According to r2SCAN+DMFT at 600 K with a fixed double counting, paramagnetic, ZnCo (C2221) has a DMFT gap in the paramagnetic phase of 0.0 eV, a largest equal-time local moment along one axis in DMFT of 1.47 Bohr magnetons and a largest screened local moment along one axis from paramagnetic DMFT of 0.60 Bohr magnetons. Experimentally, Mo2N (phase not stated) has a band gap of 0 eV (a metal, no gap). At the r2SCAN+DMFT at 600 K with a fixed double counting, paramagnetic level, tetragonal dimolybdenum nitride shows a DMFT gap in the paramagnetic phase of 0.0 eV, a DMFT mass enhancement of 1.12, a Sommerfeld parameter γ per f.u. in dynamical mean-field theory (DMFT) of 5.2 mJ/(mol K²), a largest equal-time local moment along one axis in DMFT of 1.72 Bohr magnetons and a largest screened local moment along one axis from paramagnetic DMFT of 0.11 Bohr magnetons. According to PBEsol+DMFT at 600 K with a fixed double counting, paramagnetic, LuFe2SiC (Cmcm) (double counting: fixed, bands: pbesol, kelvin: 600) has a DMFT gap in the paramagnetic phase of 0.0 eV, a DMFT mass enhancement of 1.81, a Sommerfeld parameter γ per f.u. in dynamical mean-field theory (DMFT) of 29.6 mJ/(mol K²), a largest screened local moment along one axis from paramagnetic DMFT of 0.60 Bohr magnetons and a largest equal-time local moment along one axis in DMFT of 1.81 Bohr magnetons. At the r2SCAN+DMFT at 600 K with a fixed double counting, paramagnetic level, SnV2C MAX phase (P63/mmc) shows a DMFT gap in the paramagnetic phase of 0.0 eV, a DMFT mass enhancement of 1.24, a largest equal-time local moment along one axis in DMFT of 1.79 Bohr magnetons and a largest screened local moment along one axis from paramagnetic DMFT of 0.18 Bohr magnetons. At the PBEsol+DMFT at 600 K with a fixed double counting, paramagnetic level, Fe3MnO5 (Cmcm) (double counting: fixed, bands: pbesol, kelvin: 600) shows a DMFT gap in the paramagnetic phase of 0.0 eV, a largest screened local moment along one axis from paramagnetic DMFT of 4.78 Bohr magnetons and a largest equal-time local moment along one axis in DMFT of 4.80 Bohr magnetons. According to PBEsol+DMFT at 600 K with a fixed double counting, paramagnetic, CrTiAs (P-62m) (double counting: fixed, bands: pbesol, kelvin: 600) has a DMFT gap in the paramagnetic phase of 0.0 eV, a DMFT mass enhancement of 2.47, a Sommerfeld parameter γ per f.u. in dynamical mean-field theory (DMFT) of 16.1 mJ/(mol K²), a local magnetic moment at long times in dynamical mean-field theory of 1.48 Bohr magnetons and an instantaneous local moment from dynamical mean-field theory of 2.51 Bohr magnetons.